DFT results

1. Ti₄CaTe₈ (R3̄m, #166): r2SCAN+rVV10 (remark: metallic, and in good metals electrons carry most of the heat) Pugh's ratio B/G 1.63, speed of sound (longitudinal) 3.26 km s⁻¹, transverse speed of sound 1.89 km s⁻¹, mean sound speed 2.10 km s⁻¹, Debye temperature θD 202 K, minimum lattice thermal conductivity κ_min 0.41 W/(m·K)